DFT results

Rb₂Au₃ (Immm, #71) by PBEsol with spin–orbit coupling => ω_p 3.9 eV, ⟨v_F²⟩^(1/2) 0.88 ×10⁶ m/s, spin-summed density of states at the Fermi energy 0.21 per eV per atom, dimensionless electron–phonon coupling (EPC) strength λ 0.24, λ_tr 0.22, median phonon energy weighted by α_tr²F(ω)/ω 6.8 meV
Nb₂SnC MAX phase (P6₃/mmc, #194) by r²SCAN => a-axis plasma energy 6.0 eV, plasma frequency ω_p along c 4.2 eV
HoAu₃Al₇ (R-3c, #167) by r²SCAN => ω_p 3.6 eV, ⟨v_F²⟩^(1/2) 0.70 ×10⁶ m/s, logarithmic average phonon frequency ω_log 18 meV, coupling-weighted RMS phonon energy 26 meV, Eliashberg function moment 2∫ω α²F(ω) dω 140 meV², phonon energy at 50% of the integrated e-ph coupling strength λ 19 meV
LaAg₂ (Imma, #74) by r²SCAN => a-axis plasma energy 4.3 eV, ω_p (E ∥ b) 3.5 eV, plasma frequency ω_p along c 3.9 eV
Mg₂RhAu (P4/mmm, #123) by r²SCAN => a-axis plasma energy 5.4 eV, plasma frequency ω_p along c 5.3 eV
Nb₂Sn (I4/mmm, #139) by r²SCAN => a-axis plasma energy 3.8 eV, plasma frequency ω_p along c 4.3 eV
SmZn₂ (Imma, #74) by r²SCAN => ω_p 3.9 eV, ⟨v_F²⟩^(1/2) 0.39 ×10⁶ m/s, spin-summed density of states at the Fermi energy 0.78 per eV per atom, dimensionless electron–phonon coupling (EPC) strength λ 0.70, λ_tr 0.74, median phonon energy weighted by α_tr²F(ω)/ω 10 meV
hexagonal close-packed Mg by r²SCAN => ω_p 7.4 eV, ⟨v_F²⟩^(1/2) 1.12 ×10⁶ m/s, spin-summed density of states at the Fermi energy 0.38 per eV per atom, dimensionless electron–phonon coupling (EPC) strength λ 0.23, λ_tr 0.20, median phonon energy weighted by α_tr²F(ω)/ω 23 meV [experimental value: electron–phonon coupling constant 0.35 (recommended thermodynamic lambda)]
NdAg₂Si₂ (I4/mmm, #139) by r²SCAN => ω_p 4.4 eV, ⟨v_F²⟩^(1/2) 0.82 ×10⁶ m/s, logarithmic average phonon frequency ω_log 18 meV, coupling-weighted RMS phonon energy 24 meV, Eliashberg function moment 2∫ω α²F(ω) dω 120 meV², phonon energy at 50% of the integrated e-ph coupling strength λ 14 meV
LaRhIn (P-62m, #189) by r²SCAN => ω_p 3.2 eV, ⟨v_F²⟩^(1/2) 0.35 ×10⁶ m/s, spin-summed density of states at the Fermi energy 0.78 per eV per atom, dimensionless electron–phonon coupling (EPC) strength λ 0.78, λ_tr 0.84, median phonon energy weighted by α_tr²F(ω)/ω 8.7 meV
Zr₅AlSn₃ (P6₃/mcm, #193) by PBEsol with spin–orbit coupling => a-axis plasma energy 1.8 eV, plasma frequency ω_p along c 3.9 eV